First-principles data

Ta₉Te₈ [P1] / r2SCAN meta-GGA / plasma frequency 1.26 eV / rms band velocity at the Fermi level 1.90 ×10⁵ m/s / electrical resistivity times electron MFP 62.7 ×10⁻¹⁶ Ω m² / minimum unscreened plasma frequency 0.58 eV / maximum plasma energy ħω_p 1.67 eV / electrical resistivity times electron mean free path (ρ·λ) for transport along the best axis 38.9 ×10⁻¹⁶ Ω m²